First-principles data

| Compound | Functional | Result |
|---|---|---|
| tetragonal HfSiS(001)/cubic GeTe(110) | r2SCAN+rVV10 | closest atomic contact across the interface 3.23 Å; interface dipole 0.139 eV |
| hexagonal YCu5(0001)/cubic CdF2(111) | r2SCAN+rVV10 | closest atomic contact across the interface 2.12 Å; interface dipole -0.411 eV |
| R-3m PdCoO2(0001) on R-3m YOF(0001) | r2SCAN+rVV10 | closest atomic contact across the interface 2.14 Å; interface dipole 0.73 eV |
| monoclinic CuAl(001)/rhombohedral NaYS2(10-14) | r2SCAN+rVV10 | closest atomic contact across the interface 2.39 Å; interface dipole 1.23 eV |
| hexagonal TiB2(0001)/wurtz-stannite Cu2MgSiS4(010), coincidence cell 2 | r2SCAN+rVV10 | closest atomic contact across the interface 2.32 Å; interface dipole 0.392 eV |
| face-centered cubic Ag(110)/cubic GaAs(110) | r2SCAN+rVV10 | closest atomic contact across the interface 2.56 Å; interface dipole -0.393 eV |
| P-3m1 Ta2C(01-11) on Ia-3 La2O3(110) | r2SCAN+rVV10 | closest atomic contact across the interface 1.95 Å; interface dipole 3.37 eV |
| Pbcn Mo2C(101) on P42/nmc ZrO2(101) | r2SCAN+rVV10 | closest atomic contact across the interface 2.09 Å; interface dipole -0.24 eV |
| monoclinic TaSb2(001)/rhombohedral B(10-11) | r2SCAN+rVV10 | closest atomic contact across the interface 2.14 Å |
| hexagonal MoC(10-11)/rhombohedral Sb2Te3(0001) | r2SCAN+rVV10 | closest atomic contact across the interface 2.77 Å; interface dipole -0.18 eV |
| cubic Ca(111)/cubic C(111), coincidence cell 2 | r2SCAN+rVV10 | closest atomic contact across the interface 2.24 Å |
| Pnma Co2Si(100) on R-3m YOF(01-12) | r2SCAN+rVV10 | closest atomic contact across the interface 1.87 Å; interface dipole 0.55 eV |